## KTiZr2O6 (Amm2)
SevenNet-0 (machine-learned potential) results
cell volume V (Z = 2): 290.3 Å³
volume per atom: 14.52 Å³

## Sm-Mo-Fe compound Sm<sub>9</sub>Mo<sub>4</sub>Fe (No. 194)
PBE results
unit cell volume (28 atoms): 708.1 Å³

## Mo-Cu compound Mo<sub>5</sub>Cu (No. 12)
r²SCAN results
unit cell volume (12 atoms): 182.8 Å³

## Ag8Al7WO16 (P-3m1)
r²SCANh results
volume of the conventional unit cell (Z = 1): 362.9 Å³
volume per atom: 11.34 Å³

## hafnium titanium germanide (Hf<sub>2</sub>TiGe<sub>2</sub>) (No. 127)
r²SCAN results
cell volume: 179.0 Å³
number of formula units Z: 2

## Ag<sub>2</sub>SiTeO<sub>6</sub> (No. 146)
PBEsol results
unit-cell volume (hexagonal axes, 30 atoms): 366.5 Å³

## Ag-Sn compound Ag<sub>3</sub>Sn (No. 139)
r²SCAN results
conventional cell volume (8 atoms): 151.0 Å³

## MgYNO (No. 123)
r²SCAN results
volume of the conventional unit cell: 50.69 Å³
number of atoms in the cell: 4

## Pb3HfZr2Se9 (P3m1)
r²SCAN results
conventional cell volume (15 atoms): 448.1 Å³

## lanthanum iron germanide (LaFeGe<sub>3</sub>) (No. 107)
r²SCAN results
cell volume V (Z = 2): 192.3 Å³
volume per atom: 19.23 Å³

## cubic GeTe (Fm-3m)
LDA results
cell volume: 200.3 Å³
number of formula units Z: 4

## hafnium iron germanide (HfFeGe) (No. 139)
PBEsol results
unit cell volume: 183.9 Å³
number of formula units Z: 4
volume per atom: 15.32 Å³

## Cu-Ga compound Cu<sub>3</sub>Ga (No. 221)
PET-OMAD-S (machine-learned potential) results
volume of the unit cell (4 atoms): 48.02 Å³

## Pd-Ni compound Pd<sub>4</sub>Ni (No. 87)
SevenNet-l3i5 (machine-learned potential) results
unit cell volume (10 atoms): 146.4 Å³
volume per atom: 14.64 Å³

## Pd-Au-In compound PdAuIn<sub>2</sub> (No. 225)
r²SCAN results
unit cell volume (Z = 4): 298.4 Å³

## KInP<sub>2</sub>S<sub>7</sub> (No. 5)
PBEsol results
volume of the conventional unit cell: 544.0 Å³
number of atoms in the cell: 22
volume per atom: 24.73 Å³

## Ru-Pd-Ga compound Ru<sub>4</sub>PdGa<sub>5</sub> (No. 123)
WC results
unit cell volume (Z = 1): 136.6 Å³

## cubic perovskite SrSiO<sub>3</sub>
r²SCAN results
volume of the conventional unit cell: 49.12 Å³
number of formula units Z: 1
volume per atom: 9.825 Å³

## copper lead silicide (Cu<sub>72</sub>PbSi<sub>23</sub>) (No. 187)
r²SCAN results
unit-cell volume: 1132 Å³
number of formula units Z: 1

## cubic perovskite CaSnO<sub>3</sub> (No. 221)
PW91 results
volume of the unit cell (Z = 1): 66.42 Å³

## ordered In<sub>0.5</sub>Al<sub>0.25</sub>Ga<sub>0.25</sub>P<sub>0.75</sub>As<sub>0.25</sub> (No. 8)
PBEsol results
unit cell volume (16 atoms): 372.2 Å³
volume per atom: 23.26 Å³

## zinc beryllium oxide (ZnBeO<sub>2</sub>) (No. 33)
r²SCAN results
unit cell volume: 430.6 Å³
number of formula units Z: 12

## SnSiGe2 (R3m)
PBE results
unit-cell volume (hexagonal axes): 626.9 Å³
number of atoms in the cell: 24

## Sr-Ag-Al compound SrAg<sub>2</sub>Al<sub>3</sub> (No. 191)
LDA results
volume of the conventional unit cell (Z = 1): 114.6 Å³
volume per atom: 19.10 Å³

## barium titanium sulfide (BaTiS<sub>3</sub>) (No. 12)
HSE06 results
unit-cell volume: 468.6 Å³
number of atoms in the cell: 20

## La-Ag-Au-In compound LaAg<sub>3</sub>AuIn (No. 160)
MACE-MPA-0 (machine-learned potential) results
cell volume V (hexagonal axes): 387.6 Å³
number of formula units Z: 3

## platinum nickel silicide (PtNiSi<sub>2</sub>) (No. 31)
PBE results
unit cell volume (8 atoms): 111.1 Å³

## HfSTe (R-3m)
rVV10 results
conventional cell volume (hexagonal axes): 489.9 Å³
number of atoms in the cell: 18

## antifluorite Li<sub>2</sub>S (No. 225)
r²SCAN+rVV10 results
volume of the conventional unit cell: 182.5 Å³
number of atoms in the cell: 12

## barium hafnium ruthenium oxide (Ba<sub>4</sub>Hf<sub>3</sub>RuO<sub>12</sub>) (No. 123)
PBEsol results
remark: doubtful
unit cell volume (Z = 1): 276.7 Å³
volume per atom: 13.84 Å³

## α-SnSe
rVV10 results
unit cell volume: 230.6 Å³
number of formula units Z: 4
volume per atom: 28.82 Å³

## Fe-Co-Pt compound Fe<sub>5</sub>Co<sub>3</sub>Pt<sub>2</sub> (No. 123)
SevenNet-l3i5 (machine-learned potential) results
unit cell volume (10 atoms): 122.2 Å³